Simulation summary

* SrYAuS3 (space group Cmcm): r²SCAN hull distance 90 meV atom⁻¹, E_coh per atom 4.82 eV per atom, ρ 5.68 g cm⁻³, formation energy with SOC -1.784 eV per atom
* Tl3BiPu2S6 (space group C2/m): r²SCAN+rVV10 hull distance 0.0 meV atom⁻¹, E_coh per atom 4.13 eV per atom, ρ 7.73 g cm⁻³, formation energy with SOC -1.100 eV per atom
* Cu2MnIn (space group Fm-3m): rVV10 net magnetic moment μ 0.9 μB/atom [experimental value: saturation moment per atom = 1 μB]
* Sc2ZrCo (space group Pnma): r²SCAN bulk modulus B_0 84 GPa
* BaSr4Ca8 (space group C2/m): r²SCAN mean Bader effective charge Q_B of Ba 0.57 e, mean Bader effective charge Q_B of Sr 0.79 e, mean Bader effective charge Q_B of Ca -0.46 e
* CdCoMn2Ti2O8 (space group Imm2): r²SCAN+U net magnetic moment μ 0.0 μB/atom
* ScGa6Al2 (space group P21/c): r²SCAN principal component of the electric field gradient at the scandium site -1.08 ×10²¹ V/m², quadrupole asymmetry parameter for scandium 0.34, size of the Sc NMR quadrupolar coupling C_Q 5.76 MHz, highest zero-field quadrupole resonance frequency of the Sc nuclei 1.22 MHz, principal component of the electric field gradient at the aluminum site 1.52 ×10²¹ V/m², quadrupole asymmetry parameter for aluminum 0.89
* SrAg4Zn (space group P-6m2): r²SCAN bulk modulus B_0 69 GPa